Computed values

r²SCAN gives In2GaAlP4 (I-4) a D_calc of 4.085 g cm⁻³, an average nearest-neighbor distance of 2.417 Å, an a-axis length of 5.691 Å, a c-axis lattice parameter of 11.30 Å, an average nearest-neighbor distance around In (CN = 4) of 2.551 Å and an average nearest-neighbor distance around Ga (CN = 4) of 2.372 Å.
r²SCAN+U gives MoTeO6 (P321) a D_calc of 4.74 g cm⁻³ and an energy above the lowest-energy combination of other phases of 26 meV/atom.
r²SCAN+U gives CoTeO4 (P21/c) a D_calc of 6.18 g cm⁻³ and an energy above the lowest-energy combination of other phases of -74 meV/atom.
GGA-PBEsol predicts that Co2Cu2GaSb (P-6m2) has a D_calc of 9.366 g cm⁻³, an average nearest-neighbor distance of 2.426 Å, an a-axis length of 4.188 Å, a c-axis lattice parameter of 5.093 Å and an average of the 14 shortest interatomic distances from the Cu site of 2.707 Å.
r²SCAN gives the cobalt germanide Co2Ge3 (C2/c) a D_calc of 7.61 g cm⁻³, an energy above the lowest-energy combination of other phases of 99 meV/atom, a cohesion energy of 4.20 eV atom⁻¹ and an electronic DOS g(E_F) of 0.34 per eV per atom.
r²SCAN gives intermetallic Ba5Ca (P4/mmm) a D_calc of 3.18 g cm⁻³.
r²SCAN predicts that the chromium gallium germanide CrGa4Ge (P4/mmm) has a D_calc of 5.91 g cm⁻³, an energy above the lowest-energy combination of other phases of 300 meV/atom, a cohesion energy of 2.91 eV atom⁻¹ and an electronic DOS g(E_F) of 0.41 per eV per atom.
r²SCAN+rVV10 predicts that GeSi2 (I41/amd) has a D_calc of 3.43 g cm⁻³ and a cohesion energy of 4.56 eV atom⁻¹.
r²SCAN gives the niobium zinc carbide Nb3ZnC (Cmcm) a D_calc of 7.97 g cm⁻³, an energy above the lowest-energy combination of other phases of 30 meV/atom, a cohesion energy of 6.06 eV atom⁻¹ and an electronic DOS g(E_F) of 0.59 per eV per atom.
r²SCAN predicts that alpha-SmB3O6 has a D_calc of 4.68 g cm⁻³ and an energy above the lowest-energy combination of other phases of 17 meV/atom.
r²SCAN+rVV10 gives amorphous In55Zn24Sn21 oxide (remark: a learned potential made the glass) a material density of 6.63 g cm⁻³.
HSE predicts that the strontium beryllium manganese fluoride Sr7BeMn16F48 (Cm) has a D_calc of 3.61 g cm⁻³ and an energy above the lowest-energy combination of other phases of 50 meV/atom.
r²SCAN predicts that the tin gallium bromide SnGaBr5 (Immm) has a D_calc of 4.179 g cm⁻³, an average nearest-neighbor distance of 2.577 Å, an a-axis length of 5.172 Å, a b lattice parameter of 8.452 Å, a c-axis lattice parameter of 10.69 Å and an average distance from the Br site to the atoms in its nearest-neighbour shell of 2.547 Å.
r²SCAN predicts that K4CdAsP (R3m) has a D_calc of 2.386 g cm⁻³, an average nearest-neighbor distance of 2.949 Å, an a-axis length of 5.734 Å, a c-axis lattice parameter of 27.47 Å and an average of the 2 shortest interatomic distances from the Cd site of 2.442 Å.
r²SCAN+rVV10 predicts that SiTe (Cmc21) has a D_calc of 4.51 g cm⁻³, an energy above the lowest-energy combination of other phases of 58 meV/atom and a cohesion energy of 3.68 eV atom⁻¹.
r²SCAN gives the barium zinc silicide BaZn3Si (R3m) a D_calc of 5.213 g cm⁻³, an average nearest-neighbor distance of 2.656 Å, an a-axis length of 6.619 Å, a c-axis lattice parameter of 9.105 Å and an average of the 4 shortest interatomic distances from the Zn site of 2.557 Å.